Calculated properties

Within r²SCAN+rVV10, AgBaBr3 [Cmcm, #63] is found to have a mass per unit volume of 5.40 g/cm^3, an energy above the convex hull of competing phases of 17 meV atom⁻¹ and a cohesive energy of 3.66 eV per atom.
OsTi3 [Fm-3m, #225] was studied in r2SCAN meta-GGA, where its mass per unit volume equals 8.82 g/cm^3, its cohesive energy equals 5.97 eV per atom and its electronic density of states at the Fermi level N(EF) equals 0.53 per eV per atom.
Within DFT (PBE), BeOsY [P4/nmm, #129] (NSP calculation) is found to have a mass per unit volume of 8.78 g/cm^3, a cohesive energy of 5.62 eV per atom and an electronic density of states at the Fermi level N(EF) of 0.57 per eV per atom.
Sb2Te2S [R-3m, #166] was studied in r²SCAN+D4, where its mass per unit volume equals 5.84 g/cm^3 and its energy above the convex hull of competing phases equals 3 meV atom⁻¹.
GaCoFeTi [F-43m, #216] was studied in r2SCAN meta-GGA, where its mass per unit volume equals 8.09 g/cm^3, its energy above the convex hull of competing phases equals 33 meV atom⁻¹ and its cohesive energy equals 4.58 eV per atom.
InRh2U [I4/mmm, #139] was studied in r2SCAN meta-GGA, where its mass per unit volume equals 12.49 g/cm^3, its energy above the convex hull of competing phases equals 34 meV atom⁻¹, its cohesive energy equals 5.27 eV per atom and its electronic density of states at the Fermi level N(EF) equals 0.86 per eV per atom.
SnLiTe2 [R-3m, #166] was studied in r2SCAN meta-GGA, where its mass per unit volume equals 5.71 g/cm^3, its energy above the convex hull of competing phases equals 25 meV atom⁻¹, its cohesive energy equals 2.90 eV per atom and its electronic density of states at the Fermi level N(EF) equals 0.30 per eV per atom.
Ag5SbTe4 [Cmc21, #36] was studied in DFT (PBE), where its mass per unit volume equals 6.87 g/cm^3, its energy above the convex hull of competing phases equals 19 meV atom⁻¹, its cohesive energy equals 2.55 eV per atom and its electronic density of states at the Fermi level N(EF) equals 0.00 per eV per atom.
Within r2SCAN meta-GGA, InNa2O2F [Pmmn, #59] is found to have a mass per unit volume of 4.79 g/cm^3, an energy above the convex hull of competing phases of 27 meV atom⁻¹ and a cohesive energy of 4.06 eV per atom.
W2BaLi2O8 [P-3, #147] was studied in r2SCAN meta-GGA, where its mass per unit volume equals 4.76 g/cm^3, its energy above the convex hull of competing phases equals 44 meV atom⁻¹ and its cohesive energy equals 5.96 eV per atom.
InAuMg [R-3m, #166] was studied in r2SCAN meta-GGA, where its mass per unit volume equals 8.27 g/cm^3, its cohesive energy equals 2.95 eV per atom and its electronic density of states at the Fermi level N(EF) equals 0.328 per eV per atom.
Within r2SCAN meta-GGA, Au5Sr [P6/mmm, #191] is found to have a mass per unit volume of 13.92 g/cm^3 and an electronic density of states at the Fermi level N(EF) of 0.33 per eV per atom.
NiSiSe [Pca21] was studied in r²SCAN+rVV10, where its mass per unit volume equals 6.02 g/cm^3, its energy above the convex hull of competing phases equals 174 meV atom⁻¹ and its cohesive energy equals 4.49 eV per atom.
ZrCI [C2/m] was studied in r²SCAN+rVV10, where its mass per unit volume equals 6.00 g/cm^3, its energy above the convex hull of competing phases equals 139 meV atom⁻¹, its cohesive energy equals 5.87 eV per atom and its electronic density of states at the Fermi level N(EF) equals 0.25 per eV per atom.
NaLiW2N2F8 [C2] was studied in r2SCAN meta-GGA, where its mass per unit volume equals 5.00 g/cm^3, its energy above the convex hull of competing phases equals 46 meV atom⁻¹ and its cohesive energy equals 4.91 eV per atom.
Within r²SCAN+rVV10, La2OSeF2 [R-3m, #166] is found to have a mass per unit volume of 6.21 g/cm^3, an energy above the convex hull of competing phases of 12 meV atom⁻¹ and a cohesive energy of 6.43 eV per atom.